Crystal; Symmetry; Case; Method; Theoretical E_gap [eV]; experiment
GeSi; P2_1; -1% uniaxial deformation along [100]; PBEsol; 0.7; Si0.5Ge0.5 (alloy, amorphous): optical gap 1.45 eV (film, hydrogenated a-Si,Ge:H, about 50 at.% Ge, glow discharge, Tauc plot)